amorphous SiCN:H (17 at.% Si, 45 at.% C, 23 at.% N and 15 at.% H, mass density 3.127 g cm⁻³) by r2SCAN+rVV10 (remark: a learned potential made the glass; the glass is under strong stress; the alloy has partly unmixed) => Cahill-Pohl minimum thermal conductivity at 300 K 1.9 W/(m K), Cahill-Pohl minimum thermal conductivity at high temperature 3.9 W/(m K), longitudinal speed of sound 12.2 km/s, transverse speed of sound 6.90 km/s
Si0.76La0.18Al0.06O0.595N0.857 glass by r2SCAN+rVV10 (remark: a learned potential made the glass) => Cahill-Pohl minimum thermal conductivity at 300 K 1.2 W/(m K), Cahill-Pohl minimum thermal conductivity at high temperature 1.5 W/(m K), longitudinal speed of sound 6.90 km/s, transverse speed of sound 3.75 km/s
amorphous Hf$_{20.8}$Sc$_{8.2}$Al$_{6.8}$O$_{64.2}$ by r2SCAN+rVV10 (remark: a learned potential made the glass) => Cahill-Pohl minimum thermal conductivity at 300 K 1.0 W/(m K), Cahill-Pohl minimum thermal conductivity at high temperature 1.1 W/(m K), longitudinal speed of sound 5.27 km/s, transverse speed of sound 2.79 km/s
amorphous Hf$_{24.7}$Si$_{8.7}$O$_{66.7}$ by r2SCAN+rVV10 (remark: a learned potential made the glass) => Cahill-Pohl minimum thermal conductivity at 300 K 0.90 W/(m K), Cahill-Pohl minimum thermal conductivity at high temperature 1.0 W/(m K), longitudinal speed of sound 4.74 km/s, transverse speed of sound 2.54 km/s
amorphous indium-germanium-selenium (9 at.% In, 38 at.% Ge and 53 at.% Se) by r2SCAN+rVV10 (remark: a learned potential made the glass; its conductivities tend to be high) => Cahill-Pohl minimum thermal conductivity at 300 K 0.36 W/(m K), Cahill-Pohl minimum thermal conductivity at high temperature 0.37 W/(m K), longitudinal speed of sound 2.85 km/s, transverse speed of sound 1.54 km/s
amorphous Si$_{25}$Al$_{10.9}$Ca$_{4.4}$O$_{37.6}$N$_{22.1}$ by r2SCAN+rVV10 (remark: a learned potential made the glass) => Cahill-Pohl minimum thermal conductivity at 300 K 1.4 W/(m K), Cahill-Pohl minimum thermal conductivity at high temperature 1.8 W/(m K), longitudinal speed of sound 7.81 km/s, transverse speed of sound 4.42 km/s